{"compound": "monoclinic La2Y3Ge4", "space_group": "P21/c", "method": "r2SCAN meta-GGA", "mean Bader charge (La) [e]": 1.42, "mean Bader charge (Y) [e]": 1.59, "mean Bader charge (Ge) [e]": -1.90}
{"compound": "monoclinic LiTlSrO3", "space_group": "P21/m", "method": "HSE06 hybrid DFT", "calculated least direct gap [eV]": 2.70, "calculated band gap with spin-orbit coupling [eV]": 2.48, "calculated least direct gap with spin-orbit coupling [eV]": 2.70}
{"compound": "(100) monoclinic KBiP2S7 surface", "space_group": "P21/c", "system": "S termination above S and BiS, from the bulk band edges", "method": "r²SCAN+rVV10", "surface electron affinity [eV]": 4.0}
{"compound": "trigonal YCrWO6", "space_group": "P-31c", "method": "r²SCAN+U", "sizes of spin moments (with spin-orbit coupling, Cr) [μB]": 2.42, "net spin moment (with spin-orbit coupling) [μB per formula unit]": 3.00}
{"compound": "(130) orthorhombic KY2CuSe4 surface", "space_group": "Cmcm", "method": "r²SCAN+rVV10", "surface ionization energy [eV]": 4.5}
{"compound": "rhombohedral Cu3TeS3F", "space_group": "R3m", "method": "r²SCAN shifted to the HSE06 gap", "calculated onset above band gap [eV]": 0.48, "onset of direct absorption at 10 per μm [eV]": 2.04, "direct absorption at 589 nm [per μm]": 12, "efficiency of an ideal solar cell 0.5 μm thick by direct absorption [%]": 18.0}
{"compound": "triclinic Sr2As6O11", "space_group": "P1", "method": "r2SCAN meta-GGA", "remark": "signs depend on the cell's orientation", "ions' part of the Pockels coefficient (r23) [pm/V]": -1.59, "ions' part of the Pockels coefficient (r32) [pm/V]": -1.53, "ions' part of the Pockels coefficient (r42) [pm/V]": -0.85, "ions' part of the Pockels coefficient (r33) [pm/V]": -1.20, "ions' part of the Pockels coefficient (r22) [pm/V]": -0.98, "ions' part of the Pockels coefficient (r61) [pm/V]": 1.35}
{"compound": "BaGe2O5", "space_group": "Cmce", "system": "O vacancy, site 8e at 0.25 0.25 0.25", "method": "DD-RSH-CAM", "remark": "further charges may be stable", "transition level above valence band (+2/0) [eV]": 4.47, "transition level below conduction band (+2/0) [eV]": 1.04}
{"compound": "tetragonal perovskite SrSnO3", "method": "r2SCAN meta-GGA", "remark": "has imaginary modes", "electronic permittivity": 3.96, "refractive index": 1.99, "birefringence": 0.017, "reflectance below the gap": 0.110, "electronic polarisability [Å³ per formula unit]": 7.85, "highest polar longitudinal frequency [cm-1]": 751}
{"compound": "tetragonal BaMgSb2", "space_group": "I4/mmm", "method": "r²SCAN+rVV10", "width of hyperbolic range [eV]": 1.33, "mean interband ε2 from 800 to 2500 nm": 4.5}
{"compound": "RbCrP2Se3S4", "space_group": "C2", "method": "r²SCAN+rVV10", "energy above hull [meV/atom]": 2, "cohesive energy [eV/atom]": 3.56, "density [g/cm³]": 3.32}
{"compound": "monoclinic Sn4GeSe6", "space_group": "Cc", "method": "r²SCAN+rVV10", "nearest neighbours (Ge–Se) [Å]": 2.31, "nearest neighbours (Sn–Se) [Å]": 2.67}